DFT results

At the MS2 level, tetragonal MnNi6In (P4/mmm) (remark: doubtful) shows a volume of the unit cell (Z = 1) of 93.37 Å³ and a volume per atom of 11.67 Å³.
At the r2SCAN meta-GGA level, trigonal Ga3AlAs2Sb2 (P3m1) shows a volume of the unit cell of 206.2 Å³, a number of formula units Z of 1 and a volume per atom of 25.77 Å³.
According to PBEsol+U, tetragonal Cu2GeO4 (I-42m) has a volume of the unit cell of 159.4 Å³, a number of atoms in the cell of 14 and a volume per atom of 11.38 Å³.
At the r2SCAN meta-GGA level, tetragonal Fr2AsOF5 (I4mm) shows a volume of the unit cell (18 atoms) of 393.5 Å³.